DFT results

TiFePt2 in I4/mmm by DFT (PBEsol) => 300 K current-weighted mean free path of conduction electrons 11 nm, conductivity spin polarization (σ_maj − σ_min)/(σ_maj + σ_min) 19 %